DFT results

Task: estimate the r2SCAN+rVV10 result for Co(0001)/pseudobrookite-structured Ta3N5(011).
Answer: interfacial separation 1.11 Å

Task: estimate the r2SCAN+rVV10 result for Ir(111)/TiO2(001) (anatase type).
Answer: interfacial separation 2.10 Å

Q: What does r2SCAN+rVV10 give for Os(0001)/matlockite-structured LaOCl(001)?
A: The interfacial separation is 2.49 Å.

Task: estimate the r2SCAN+rVV10 result for Ag(001)/rutile-structured ZnF2(100).
Answer: interfacial separation 2.18 Å

Task: estimate the r2SCAN+rVV10 result for Fe(110)/GeO2(110) (rutile type).
Answer: interfacial separation 1.70 Å

Q: What does r2SCAN+rVV10 give for Al(111)/Li-ended γ-LiAlO2-structured LiAlO2(101)?
A: The interfacial separation is 2.00 Å.